Calculated properties

- Y6InP2S3 (C2/m): r2SCAN unscreened plasma energy of free electrons 3.18 eV, least unscreened plasma energy over polarisations 2.99 eV, lowest plasmon 16.43 eV, sunlight absorbed by an opaque piece 58 %, daylight through a 10 nm film 52 %, width of hyperbolic range 0.00 eV
- CdLiPTe4 (I-4), -2.4% [110] uniaxial strain: optB88-vdW energy relative to the unstrained cell 0.899 meV/atom, uniaxial stress, positive in tension -0.347 GPa